Computed values

Q: What does DFT-PBEsol give for SnBi4S7 [Cm]?
A: The average volume per atom is 25.1 A^3/atom.